First-principles data

vdW-DF-C09 run on HfMo2Si6 (space group C222) finished: unit-cell volume (18 atoms) = 257.3 Å³, volume per atom = 14.29 Å³
r2SCAN+rVV10 run on Rb2InAlF6 (space group Cm) finished: cell volume = 338.2 Å³, number of formula units Z = 2